{"compound": "As2SeS2 (101) surface", "space_group": "P2_1/c", "system": "top layer a half-occupied layer of As2S2, then AsSeS, from the bulk band edges", "method": "HSE06", "surface electron affinity (EA) [eV]": 4.09}
{"compound": "LiAgUCl6", "space_group": "P-31c", "method": "r²SCAN+U", "Cl-site Vzz [×10²¹ V/m²]": -5.12, "ηQ(Cl)": 0.99, "magnitude of the Cl quadrupole coupling constant [MHz]": 10.1, "max. NQR freq. (Cl) [MHz]": 5.82}
{"compound": "Na5VO4F2", "space_group": "Amm2", "method": "HSE06", "calculated energy band gap [eV]": 5.61}
{"compound": "Ba2GeO2S2", "space_group": "P2_1/m", "system": "valence-band holes", "method": "r²SCAN with spin–orbit coupling", "thermoelectric power (TEP) at room temperature with doping of 1e+18 per cubic centimetre [uV/K]": 632, "thermoelectric power (TEP) at room temperature with doping of 1e+19 per cubic centimetre [uV/K]": 434, "thermoelectric power (TEP) at room temperature with doping of 1e+20 per cubic centimetre [uV/K]": 237, "thermoelectric power (TEP) at room temperature with doping of 1e+21 per cubic centimetre [uV/K]": 53}
{"compound": "PdAgZn3", "space_group": "P21/m", "method": "r²SCAN", "unscreened Drude plasma frequency ħω_p [eV]": 7.55, "minimum principal-axis bare plasma energy ħω_p,min [eV]": 5.70, "energy of the lowest-lying plasmon [eV]": 10.48, "localized surface plasmon resonance quality factor −ε1/ε2 at 633 nm": 1.4, "solar absorptivity of the opaque material [%]": 22, "daylight transmittance of a 10 nm film [%]": 37}
{"compound": "Nb2CuC", "space_group": "P6_3/mmc", "method": "r²SCAN", "unscreened Drude plasma frequency ħω_p [eV]": 4.26, "minimum principal-axis bare plasma energy ħω_p,min [eV]": 3.88, "energy of the lowest-lying plasmon [eV]": 17.98, "solar absorptivity of the opaque material [%]": 45, "daylight transmittance of a 10 nm film [%]": 26, "spectral width of the hyperbolic regime [eV]": 0.00}
{"compound": "BaIBr", "space_group": "Pnma", "method": "PBEsol, with HSE06's band energies", "ambipolar charge-carrier mobility (μ_amb) [cm2/V·s]": 11.1}
{"compound": "Sc2TeS2", "space_group": "Immm", "system": "point defect Zr_Sc, in the growth regime where the defect forms most readily", "method": "r²SCAN+rVV10 with HSE06 band edges", "remark": "further charges may be stable", "energy of defect formation with the Fermi level at the gap centre [eV]": 0.10}
{"compound": "rhombohedral Cr2S3", "system": "600 K", "method": "r²SCAN", "κL ∥ a (within one 100 nm grain) [W/(m·K)]": 5.4, "b-axis κph within one 100 nm crystallite [W/(m·K)]": 5.4, "intragranular κ_lat along the c axis (grain size 100 nm) [W/(m·K)]": 3.7}
{"compound": "Ba8Bi5At", "space_group": "I-4", "method": "r²SCAN+rVV10", "calculated energy band gap [eV]": 1.09}
{"compound": "wurtzite ZnO", "space_group": "P63mc", "system": "interstitial Li, in the growth that favours it most", "method": "r²SCAN with HSE06 band edges", "formation energy at the VBM for charge state +1 [eV]": -1.52, "formation energy at the VBM for charge state 0 [eV]": 0.98}
{"compound": "Tl3Cr2ZrSe6", "space_group": "C2/m", "method": "r²SCAN+rVV10", "ρλ along the worst axis [×10⁻¹⁶ Ω m²]": 96.6, "spin polarization P of the electric current [%]": 99}
{"compound": "RbRaAsS4", "space_group": "P2_1/m", "method": "r²SCAN+rVV10", "E above hull [meV per atom]": 0.0, "cohesion energy [eV atom⁻¹]": 3.77, "mass density [g cm⁻³]": 4.05, "formation energy with SOC [eV atom⁻¹]": -1.216}
{"compound": "AuCu5", "space_group": "P4/mmm", "method": "r²SCAN", "ρ × λ parallel to the c axis [10⁻¹⁶ Ω m²]": 8.195}
{"compound": "In5Bi (10-10) surface", "space_group": "R32", "system": "6.6 Å thick film", "method": "LDA", "remark": "doubtful: the cells may differ in a second way, such as a distortion that only some of them made, so their differences needn't come from the stated change", "density of electronic states g(E) within roughly 0.2 eV on either side of the Fermi level [states/eV per atom]": 0.439}
{"compound": "3R-MoSeS", "space_group": "R3m", "method": "r²SCAN+rVV10", "electron eff. mass (ab plane) [m₀]": 0.74, "electron effective mass me* along the c direction [m₀]": 0.64}
{"compound": "SnS2", "space_group": "Ibam", "method": "r²SCAN+D3(BJ)", "wavenumber of the lowest-lying optical phonon at the Brillouin zone centre (negative if imaginary) [1/cm]": 63.50}
{"compound": "Ir3Zn4", "space_group": "P6_3/m", "method": "r²SCAN", "spectral width of the hyperbolic regime [eV]": 0.00, "mean interband ε″ (800–2500 nm)": 43}
{"compound": "CoNi5Zn6", "space_group": "Cmmm", "method": "r²SCAN", "closest Ni–Zn contact distance [angstrom]": 2.47, "closest Co–Zn contact distance [angstrom]": 2.48}
{"compound": "NiReF6", "space_group": "R-3", "method": "r²SCAN+U", "E above hull [meV per atom]": 0.0, "mass density [g cm⁻³]": 5.94, "formation energy with SOC [eV atom⁻¹]": -2.323}
{"compound": "Fm-3m K2O (111)/I4/mmm Sr2TiO4 (001) interface", "method": "r²SCAN+rVV10", "ideal work of separation [J m-2]": 0.533, "shortest interfacial contact distance [angstrom]": 2.53, "dipole-induced potential shift at the interface [eV]": -0.778}
{"compound": "RaCu3O4", "space_group": "Cmmm", "method": "r²SCAN+U", "calculated energy band gap [eV]": 1.26}
{"compound": "Cd4Au4In3Sn", "space_group": "P-43m", "method": "PET-OMat-S (machine-learned potential)", "arithmetic mean of the Voigt and Reuss shear moduli [GPa]": 9.72, "VRH-averaged elastic modulus E [GPa]": 27.66, "highest Gamma-point phonon wavenumber of the calculated cell [1/cm]": 134.5, "mixing enthalpy with respect to F-43m CdAuSn and F-43m CdAuIn [meV per atom]": 3.045, "ν (Hill average)": 0.423, "longitudinal sound velocity vl (polycrystalline) [km/s]": 2.739}
{"compound": "BiZrIrO6", "space_group": "P-31c", "method": "r²SCAN", "D(EF) [per eV per atom]": 0.27}